1. K₂PtSe₂ (Immm), at a temperature of 300 K: r²SCAN+rVV10 percentage ratio of third-order to harmonic forces under classical thermal sampling 21, four-phonon share of heat-carrying phonon scattering in per cent 11, coherence contribution to lattice thermal conductivity in percent 3
2. Li₂CrVO₄ (C2/m), at a temperature of 300 K: r²SCAN+U percentage ratio of third-order to harmonic forces under classical thermal sampling 16, four-phonon share of heat-carrying phonon scattering in per cent 11, coherence contribution to lattice thermal conductivity in percent 4
3. MgZrO₃ (R3c), at a temperature of 600 K: r2SCAN meta-GGA percentage ratio of third-order to harmonic forces under classical thermal sampling 21, four-phonon share of heat-carrying phonon scattering in per cent 7, coherence contribution to lattice thermal conductivity in percent 12
4. Yb₂Ru₂O₇ (Fd3̄m), at a temperature of 300 K: r2SCAN meta-GGA percentage ratio of third-order to harmonic forces under classical thermal sampling 15, four-phonon share of heat-carrying phonon scattering in per cent 5, coherence contribution to lattice thermal conductivity in percent 9